Simulation summary

At the r2SCAN+rVV10 level, Cs4OI2 (I4/mmm, tetragonal) shows a cell volume V (Z = 2) of 635.2 Å³.
According to TM, RbNbS3 (Amm2) has a cell volume V of 241.9 Å³ and a number of formula units Z of 2.
According to DFT (PBEsol), C9Si7 (P3m1, trigonal) has a cell volume V (Z = 1) of 159.3 Å³ and a volume per atom of 9.959 Å³.
At the MACE-MPA-0 (machine-learned potential) level, TiCrN2 (P4/mmm) shows a cell volume V (Z = 1) of 35.28 Å³.
According to DFT (PBEsol), M'-yttrium tantalate (P2/c, monoclinic) has a cell volume V of 145.3 Å³ and a number of atoms in the cell of 12.
According to TM, SrPbBi2 (P4/mmm, tetragonal) has a cell volume V of 124.1 Å³, a number of atoms in the cell of 4 and a volume per atom of 31.03 Å³.
At the r2SCAN meta-GGA level, Mn2TiSi (I4/mmm, tetragonal) shows a cell volume V of 383.7 Å³, a number of formula units Z of 8 and a volume per atom of 11.99 Å³.
At the r2SCAN meta-GGA level, Zr6PtSb2 (P-62m, hexagonal) shows a cell volume V (Z = 1) of 198.1 Å³ and a volume per atom of 22.01 Å³.